Calculated properties

vdW-DF-cx predicts that monoclinic Zn$_{2}$Si$_{2}$As$_{3}$P [C2] has a volume of the conventional unit cell (16 atoms) of 342.1 Å³.

r²SCAN predicts that monoclinic Hf$_{2}$CoRhAs$_{2}$ [Pm] has a volume of the conventional unit cell of 413.5 Å³, a number of atoms in the cell of 24 and a volume per atom of 17.23 Å³.

r²SCAN gives trigonal Ga$_{4}$NAs$_{3}$ [P3m1] a volume of the conventional unit cell of 158.7 Å³, a number of atoms in the cell of 8 and a volume per atom of 19.84 Å³.

r²SCAN predicts that monoclinic phosphoric acid (H$_{3}$PO$_{4}$) [P2$_{1}$/c] has a volume of the conventional unit cell of 320.0 Å³, a number of atoms in the cell of 32 and a volume per atom of 10.00 Å³.

r²SCAN predicts that hexagonal Mg$_{4}$Pd$_{2}$InAl [P$\bar{6}$m2] has a volume of the conventional unit cell (8 atoms) of 151.6 Å³ and a volume per atom of 18.95 Å³.

r²SCAN gives V4Mn3Al [Im-3m] a volume of the conventional unit cell of 220.2 Å³ and a number of atoms in the cell of 16.

rev-vdW-DF2 gives tetragonal iron(II) sulfide (FeS) [P4/nmm] a volume of the conventional unit cell of 63.42 Å³ and a number of formula units Z of 2.

HSE predicts that Sr2InAu3Ge4 [P-4m2] has a volume of the conventional unit cell of 221.6 Å³ and a number of formula units Z of 1.

r²SCAN gives Zn2PtO4 [Imma] a volume of the conventional unit cell of 312.8 Å³ and a number of formula units Z of 4.

GGA-PBEsol gives orthorhombic Hg$_{6}$ZnCd$_{5}$Se$_{4}$Te$_{8}$ [Fmm2] a volume of the conventional unit cell (Z = 4) of 3053 Å³.

r2SCAN+rVV10 gives rhombohedral CrHf$_{3}$Te$_{8}$ [R$\bar{3}$m] a volume of the conventional unit cell (hexagonal axes) of 1097 Å³ and a number of atoms in the cell of 36.

GFN1-xTB (tight binding) predicts that NiCu6 [P-1] has a volume of the conventional unit cell of 95.87 Å³ and a number of formula units Z of 1.